First-principles data

When Pb<sub>3</sub>Si<sub>3</sub>N<sub>8</sub> in P-6 is calculated with r²SCAN, the arithmetic mean of the Voigt and Reuss shear moduli is 55.05 GPa, the Hill Young's modulus E<sub>H</sub> is 140.7 GPa, the elastic modulus C<sub>11</sub> is 173.7 GPa, the elastic modulus C<sub>12</sub> is 82.21 GPa and the elastic modulus C<sub>13</sub> is 35.42 GPa. When MnPt5Co6 in Cmmm is calculated with PET-OMat-S (machine-learned potential), the arithmetic mean of the Voigt and Reuss shear moduli is 133.7 GPa, the Hill Young's modulus E<sub>H</sub> is 319.5 GPa, the Poisson's ratio from the Hill-averaged bulk and shear moduli is 0.195, the polycrystalline longitudinal sound velocity is 4.800 km s⁻¹, the shear sound speed (polycrystalline) is 2.953 km s⁻¹ and the θ<sub>D</sub> from elastic constants is 418.1 K.